Calculated properties

formula	symmetry	method	result
SnWO5	Pm	PET-OMat-S (machine-learned potential)	cell volume (7 atoms) 99.53 Å³; volume per atom 14.22 Å³
hexagonal FeGe	P6/mmm	DFT (PBE)	unit cell volume 86.46 Å³; number of formula units Z 3; volume per atom 14.41 Å³
monoclinic HgAsO2	P2_1/c, No. 14	r2SCAN+rVV10	unit cell volume (Z = 4) 296.6 Å³
orthorhombic CuSbSe	Pnma, No. 62	DFT (r2SCAN)	volume of the unit cell (Z = 4) 297.7 Å³; volume per atom 24.81 Å³
orthorhombic In3AsSb2	Imm2, No. 44	PET-MAD-S 1.6 (machine-learned potential)	conventional cell volume 391.6 Å³; number of formula units Z 2
cubic Co8TiLi3Si4	Pm-3m, No. 221	DFT (PBEsol)	unit cell volume (Z = 1) 163.6 Å³
cubic MoKCsF6	F-43m, No. 216	PET-OMat-S (machine-learned potential)	volume of the unit cell (36 atoms) 741.5 Å³; volume per atom 20.60 Å³
monoclinic VO(OH)2 (vanadyl hydroxide)	C2/c, No. 15	r2SCAN+D4	conventional cell volume (Z = 4) 200.6 Å³
tetragonal Al2IrMo	P4/nmm, No. 129	DFT (PBE)	volume of the conventional unit cell 117.4 Å³; number of atoms in the cell 8
monoclinic PtTeF2	P2_1/m, No. 11	rVV10	volume of the conventional unit cell 141.4 Å³; number of atoms in the cell 8
orthorhombic RuLaSi2	Cmcm, No. 63	SevenNet-l3i5 (machine-learned potential)	cell volume (Z = 4) 314.3 Å³; volume per atom 19.64 Å³
PbFCl-type CaFCl	-	DFT (r2SCAN)	conventional cell volume (Z = 2) 102.8 Å³; volume per atom 17.13 Å³
monoclinic V2O3 (vanadium(III) oxide)	C2/m, No. 12	r2SCAN+U	unit-cell volume (40 atoms) 542.0 Å³; volume per atom 13.55 Å³
rhombohedral NbZr6	R-3, No. 148	MACE-MPA-0 (machine-learned potential)	cell volume (hexagonal axes, Z = 3) 474.4 Å³; volume per atom 22.59 Å³
trigonal Na3ScB2O6	P-3m1, No. 164	DFT (r2SCAN)	unit cell volume 140.6 Å³; number of atoms in the cell 12
orthorhombic CuSrO2	-	DFT (r2SCAN)	unit cell volume (Z = 4) 215.7 Å³